Computed values

* InSb2O4Br in P4/mmm, #123: r2SCAN+D4 calculated band gap 1.23 eV
* Zn4Cu2La3 in C2/m, #12: SOGGA11 calculated band gap 0.00 eV